{"compound": "RuIr3 intermetallic", "space_group": "Pm-3m", "method": "DFT-PBEsol", "volume of the conventional unit cell [Å³]": 55.43, "number of atoms in the cell": 4, "volume per atom [Å³]": 13.86}